DFT results

When TlSrGaF6 in P312 is calculated with HSE06, the computed min. direct gap is 6.34 eV, the computed band-gap energy (incl. SOC) is 5.98 eV and the computed min. direct gap (incl. SOC) is 6.13 eV.